Formula & Symmetry & System & Theory & Calculated band gap [eV] \\
\hline
Ta5W4Mo & P4/mmm & -3% uniaxial strain along [110] & optB88-vdW & 0.00 \\
InMoAs22Te12Se24 & P1 & - & r²SCAN+rVV10 & 0.71 \\
Ca2SnF8 & C2/m & - & SCAN+rVV10 & 5.51 \\
CaAuSb & - & (10-10) surface slab, around 8 Å in thickness & r²SCAN & 0.27 \\
Mg2ZnS3 & Cc & - & HSE06 & 4.10 \\
IrCrO4 & Cmmm & - & PBEsol+SOC & 0.00 \\
Mg2MnCl6 & C2/m & spins alternating (001) planes & LDA & 1.63 \\